Simulation summary

DFT (r2SCAN) gives tetragonal Li<sub>4</sub>Pd [I4/m] a cell volume V (10 atoms) of 165.8 Å³ and a volume per atom of 16.58 Å³. DFT (r2SCAN) gives tetragonal Hf<sub>2</sub>Ni<sub>2</sub>Cu<sub>2</sub>InAl [P-4m2] a unit cell volume (8 atoms) of 118.7 Å³. DFT (PBEsol) gives half-Heusler LuNiSb [F-43m] a conventional cell volume (Z = 4) of 235.7 Å³ and a volume per atom of 19.65 Å³. DFT (PBE) gives cubic La<sub>2</sub>O<sub>3</sub> a cell volume (80 atoms) of 1485 Å³.